At the DFT-r2SCAN level, Y11Ni4In9 (Cmmm) shows a conventional cell volume (Z = 2) of 1135 Å³.
At the PET-MAD-S 1.6 (machine-learned potential) level, La2I3Br3 (P-6) shows a cell volume of 282.5 Å³, a number of formula units Z of 1 and a volume per atom of 35.32 Å³.
According to r2SCAN+rVV10, BaHgPuTe3 (P21/m) has a unit cell volume of 403.7 Å³, a number of atoms in the cell of 12 and a volume per atom of 33.64 Å³.
At the DFT-r2SCAN level, Cr2Zn (I4/mmm) (remark: not the ground state; doubtful) shows a volume of the conventional unit cell of 73.20 Å³ and a number of atoms in the cell of 6.
At the PBE+U level, Sr9Mg2Gd2Si10 (C2/m) shows a cell volume of 1235 Å³ and a number of formula units Z of 2.
At the AM05 level, YRhTe (F-43m) shows a conventional cell volume (Z = 4) of 266.6 Å³.
At the DFT-r2SCAN level, Na3Nb12O31 (Pm) shows a volume of the unit cell of 592.0 Å³ and a number of atoms in the cell of 46.
At the PET-MAD-S 1.6+D3(BJ) (machine-learned potential) level, AgHgPS4 (I-4) shows a conventional cell volume (Z = 2) of 333.9 Å³.